Simulation summary

Compound	Symmetry	Case	Functional	Remark	Result
Zr$_{4}$IrPd$_{3}$	No. 6	193Ir Mössbauer effect	DFT-r2SCAN	-	Ir isomer shift relative to Ir metal 2.37 mm/s
C$_{8}$H$_{12}$I$_{2}$Se	No. 15	-	r2SCAN+rVV10	-	shortest C–H distance 1.09 angstrom; shortest C–Se distance 1.98 angstrom; shortest C–I distance 2.24 angstrom
EuClF	P4/nmm	at 600 K	DFT-r2SCAN	-	cubic anharmonic force as a percentage of the harmonic force at classical thermal displacements 28; percent 4-phonon contribution to τ⁻¹ of heat-carrying phonons 14; coherences' conductivity κ$_{C}$ as a percentage of total lattice thermal conductivity 10
HfZrTiN$_{3}$	No. 11	-	PET-MAD-S 1.6 (machine-learned potential)	-	modulus of rigidity (Hill average) 138.6 GPa; Hill-averaged Young's modulus 344.6 GPa; highest zone-center phonon frequency of the computed cell 539.1 cm-1; ΔE vs. P2/m order -2.899 meV per atom; Poisson's ratio (Hill) 0.243; polycrystalline longitudinal sound velocity 6.756 km/s
RhPtO$_{2}$	No. 166	-	MACE-MPA-0 (machine-learned potential)	-	volume per atom 12.4 Å³/atom
amorphous Zn18Ge5Te77 oxide	-	-	r2SCAN+rVV10	a learned potential made the glass; this method failed its lab check; its conductivities tend to be low	κ$_{AF}$ at 100 K 0.298 W/m·K; κ$_{AF}$ at 150 K 0.377 W/m·K; κ$_{AF}$ at 200 K 0.432 W/m·K; κ$_{AF}$ at 250 K 0.470 W/m·K; κ$_{AF}$ at 400 K 0.534 W/m·K; κ$_{AF}$ at 500 K 0.554 W/m·K
KCu3Se2	C2/m	holes	HSE06 with spin–orbit coupling	-	highest power factor normalised by the relaxation time at 300 K 16 ×10¹⁰ W/(m K² s); highest power factor normalised by the relaxation time at 600 K 27 ×10¹⁰ W/(m K² s); highest power factor normalised by the relaxation time at 900 K 41 ×10¹⁰ W/(m K² s)
LaCuTe$_{2}$	No. 14	-	r2SCAN+rVV10	-	total magnetic moment per atom 0.00 μB per atom